compound, symmetry, functional, result
ZnBeS2, P-4m2, DFT (r2SCAN), unit-cell volume 67.57 Å³; number of atoms in the cell 4
HfTiSe4, Cmmm, PET-OMat-S (machine-learned potential), unit-cell volume 296.6 Å³; number of atoms in the cell 12
LaZn2Sn2, I4/mmm, DFT (r2SCAN), unit-cell volume 235.4 Å³; number of formula units Z 2; volume per atom 23.54 Å³
TiHfPb2O6, P4/mmm, SevenNet-0+D3(BJ) (machine-learned potential), unit-cell volume 132.1 Å³; number of formula units Z 1
Ti3CTe3, P2_1/m, r²SCAN+rVV10, unit-cell volume (14 atoms) 285.9 Å³
ZrHfCa2P4, P2/m, PET-OMat-S (machine-learned potential), unit-cell volume 169.0 Å³; number of formula units Z 1; volume per atom 21.12 Å³
CrW3C2N2, P3m1, MACE-MPA-0 (machine-learned potential), unit-cell volume (8 atoms) 78.19 Å³; volume per atom 9.774 Å³
La2PbSb4, P-4m2, r²SCAN+rVV10, unit-cell volume 226.9 Å³; number of formula units Z 1
IrLi2B2, P4/mbm, DFT (r2SCAN), unit-cell volume 106.9 Å³; number of formula units Z 2
Cu5RuWNb, Pmm2, DFT (r2SCAN), unit-cell volume 106.7 Å³; number of formula units Z 1
L11 PtCo, -, EAM (force field), unit-cell volume (hexagonal axes) 77.45 Å³; number of atoms in the cell 6
AuPd4Ba2Ge3, P-4m2, DFT (r2SCAN), unit-cell volume 214.2 Å³; number of atoms in the cell 10; volume per atom 21.42 Å³
Si5Ge3Sn2, Imm2, PET-MAD-S 1.6 (machine-learned potential), unit-cell volume 472.6 Å³; number of formula units Z 2
Cd4S3Se, Pc, DFT (PBEsol), unit-cell volume (16 atoms) 410.1 Å³; volume per atom 25.63 Å³
Pt2MgLi3Ge2, R3m, DFT (r2SCAN), unit-cell volume (hexagonal axes) 341.8 Å³; number of atoms in the cell 24; volume per atom 14.24 Å³
Pb2MgTeO6, Fm-3m, DFT (r2SCAN), unit-cell volume 509.2 Å³; number of atoms in the cell 40